{"compound": "cubic silver oxide (111)", "space_group": "Pn-3m", "system": "top layer O, then 4 Ag", "method": "DFT-r2SCAN", "computed surface bandgap Eg [eV]": 0.24}